Calculated properties

With r2SCAN, we obtain for CsBS2 [R-3c] a total magnetic moment per formula unit of 0.00 μB.
Calculations on LuPtI [R-3m] with r2SCAN+D3 yield a total magnetic moment of 0.00 μB/formula unit.